Calculated properties

Formula, Space group, Functional, Result
ErGa intermetallic, Cmcm, MACE-MPA-0 (machine-learned potential), cell volume V 186.4 Å³; number of formula units Z 4
Y₅In₂As (yttrium indium arsenide), Amm2, r2SCAN meta-GGA, volume of the conventional unit cell (32 atoms) 885.8 Å³; volume per atom 27.68 Å³
cubic SrZrO₃, Pm3̄m, DFT-LDA, volume of the unit cell (5 atoms) 68.64 Å³
HfAg intermetallic, P4/nmm, optB86b-vdW, unit cell volume 76.44 Å³; number of formula units Z 2